Calculated properties

| crystal | space group | method | total spin moment [μB/formula unit] |
|---|---|---|---|
| Pt3Ni5 | P4/mmm | DFT-LDA | 3.89 |